DFT results

- AgPd (space group Fd-3m, No. 227): EAM (force field) atomic volume 16 Å3/atom
- BiSn5Sb4 (space group I4/mmm, No. 139): r2SCAN+rVV10 atomic volume 29 Å3/atom
- CoLa2MgO6 (space group R-3, No. 148), uniaxial strain ε = +0.8% along [0001]: PBEsol atomic volume 11 Å3/atom
- BaCo2Sn4O11 (space group C2/c): r2SCAN+U atomic volume 13 Å3/atom